DFT results

With PET-OMat-S (machine-learned potential), we obtain for C12 Th1 (#225) a wavenumber of the lowest-lying optical phonon at the Brillouin zone centre (negative if imaginary) of -791.2 cm-1.
With PBEsol, we obtain for Cu1 I1 (#63) a wavenumber of the lowest-lying optical phonon at the Brillouin zone centre (negative if imaginary) of -45.49 cm-1.
With SCAN, we obtain for Ge1 Pt1 Zr1 (#216) a wavenumber of the lowest-lying optical phonon at the Brillouin zone centre (negative if imaginary) of 181.1 cm-1.
With AM05, we obtain for hcp Y (P63/mmc) a wavenumber of the lowest-lying optical phonon at the Brillouin zone centre (negative if imaginary) of 90.34 cm-1.
Calculations on Ag2 K2 Se1 Te1 (#99) (+2% biaxial strain parallel to (001)) with PET-OMat-S (machine-learned potential) yield a wavenumber of the lowest-lying optical phonon at the Brillouin zone centre (negative if imaginary) of 14.42 cm-1.
With PBEsol, we obtain for L12 ScPt3 (#221) (uniaxial strain ε = +1.5% along [001]) a wavenumber of the lowest-lying optical phonon at the Brillouin zone centre (negative if imaginary) of 121.3 cm-1, a phonon-induced electrical resistivity parallel to the basal plane at 300 K of 15.43 micro-ohm cm, a phonon-limited resistivity along the c axis at 300 K of 15.80 micro-ohm cm, an electron-phonon coupling constant λ of 0.299 and an electron mean free path at 300 K of 8.922 nm.
With PBEsol, we obtain for Bi2 Cl1 La1 O4 (#123) a wavenumber of the lowest-lying optical phonon at the Brillouin zone centre (negative if imaginary) of 51.91 cm-1, an isotropic average of the lattice thermal conductivity tensor at 300 K of 4.561 W/(m K), a κL perpendicular to c at 300 K of 6.395 W/(m K), a c-axis lattice thermal conductivity at 300 K of 0.894 W/(m K) and an average lattice thermal conductivity of the isotopically pure crystal at 300 K of 4.576 W/(m K).
With rev-vdW-DF2, we obtain for 1T-SnSe2 (-3% biaxial strain parallel to (0001)) a wavenumber of the lowest-lying optical phonon at the Brillouin zone centre (negative if imaginary) of 116.8 cm-1.